Simulation summary

We ran r2SCAN+rVV10 on Pt2Mo-type VNi2 in Immm and found that its density is 8.47 g/cm³, its energy relative to competing phases is -10 meV/atom, its atomization energy per atom is 5.15 eV per atom and its D(E<sub>F</sub>) is 0.81 per eV per atom.
We ran r2SCAN meta-GGA on CsSr4YAs4 in Pmn21 and found that its density is 3.91 g/cm³, its energy relative to competing phases is 131 meV/atom and its atomization energy per atom is 3.55 eV per atom.
When a-As<sub>15</sub>Ge<sub>8</sub>S<sub>68</sub>Te<sub>9</sub> is calculated with r2SCAN+rVV10 (remark: a learned potential made the glass), the density is 3.049 g/cm³, the E is 13.060 GPa, the mean number of nearest neighbours is 2.317, the mean bond length ⟨d⟩ is 2.261 Å and the formation energy is -0.048 eV per atom.
We ran HSE06+D3 on TeAsCl in No. 12 and found that its density is 4.870 g/cm³, its nearest-neighbor distance averaged over all atoms is 2.675 Å, its lattice parameter along the a axis is 13.08 Å, its cell length b is 3.872 Å, its cell length c is 8.428 Å and its lattice angle β of the conventional cell is 130.5 degrees.
We ran HSE06 hybrid DFT on Cu2HgBrCl2I in P1 and found that its density is 5.030 g/cm³, its nearest-neighbor distance averaged over all atoms is 2.440 Å, its lattice parameter along the a axis is 5.895 Å, its cell length b is 5.946 Å, its cell length c is 6.867 Å and its Br–neighbour distance averaged over the 3 closest atoms is 2.560 Å.
We ran r2SCAN meta-GGA on indium titanium oxide (InTiO) in No. 187 and found that its density is 5.75 g/cm³, its energy relative to competing phases is 342 meV/atom, its atomization energy per atom is 4.84 eV per atom and its D(E<sub>F</sub>) is 0.44 per eV per atom.
When SrY2Al9 in R-3m is calculated with r2SCAN meta-GGA, the density is 3.478 g/cm³, the nearest-neighbor distance averaged over all atoms is 2.851 Å, the lattice parameter along the a axis is 5.649 Å, the cell length c is 26.35 Å and the average distance from the Sr site to its 20 nearest neighbors is 3.515 Å.
We ran r2SCAN meta-GGA on ReSbO6 in P4/mmm and found that its density is 6.14 g/cm³ and its atomization energy per atom is 4.85 eV per atom.